First-principles data

At the DFT (r2SCAN) level, Hf3Zr3GaBi2 [P-62m] shows a states at the Fermi level of 0.30 per eV per atom. At the DFT (r2SCAN) level, the Ba-Mg-Ga-Al compound Ba2Mg4Ga3Al [P-4m2] shows a states at the Fermi level of 0.56 per eV per atom. At the r²SCAN+rVV10 level, Pd3RhSe8 [R-3m] shows a states at the Fermi level of 0.30 per eV per atom. According to DFT (r2SCAN), Ba6Au3Sn [P21/m] has a states at the Fermi level of 0.68 per eV per atom. At the DFT (r2SCAN) level, the Yb-Fe-Ga compound YbFe6Ga6 [Immm] shows a states at the Fermi level of 0.50 per eV per atom. At the DFT (r2SCAN) level, the Y-Sc-Rh-Cu compound YScRhCu [F-43m] shows a states at the Fermi level of 0.61 per eV per atom. According to DFT (r2SCAN), the lanthanum chromium manganese carbide LaCrMnC2 [I-4m2] has a states at the Fermi level of 0.36 per eV per atom. At the DFT (r2SCAN) level, the Ca-Ag-Al compound Ca3Ag3Al [C2/m] shows a states at the Fermi level of 0.59 per eV per atom. At the DFT (r2SCAN) level, the Au-Zn-Al compound Au4ZnAl2 [Pbam] shows a states at the Fermi level of 0.24 per eV per atom. At the DFT (r2SCAN) level, the Au-Cu-Ga compound Au2CuGa [P4/mmm] shows a states at the Fermi level of 0.27 per eV per atom. At the DFT (r2SCAN) level, Y3TeO7 [Cmcm] shows a states at the Fermi level of 0.15 per eV per atom. According to DFT (r2SCAN), SrSnSe2F [P4/nmm] has a states at the Fermi level of 0.14 per eV per atom.